Calculated properties

| formula | space group | method | result |
|---|---|---|---|
| potassium barium lanthanum bromide (KBaLaBr₆) | P3̄1c | r2SCAN+rVV10 | density of states effective mass for electrons 37 m_e; effective density of states in the conduction band at 300 K 5.6e+21 cm^-3; energy difference between the first and second conduction bands 0.00 eV; mh 4.0 m_e; DOS effective mass m*_DOS (holes) 4.9 m_e; Nv at 300 K 2.7e+20 cm^-3 |
| LiEu4(CN2)3I3 | P63/mmc | r2SCAN | density of states effective mass for electrons 1.2 m_e; effective density of states in the conduction band at 300 K 3.2e+19 cm^-3; energy difference from the first conduction band to the next with the same spin 0.36 eV; ΔE from CBM to opposite-spin CBM 0.61 eV; mh 43 m_e; DOS effective mass m*_DOS (holes) 15 m_e |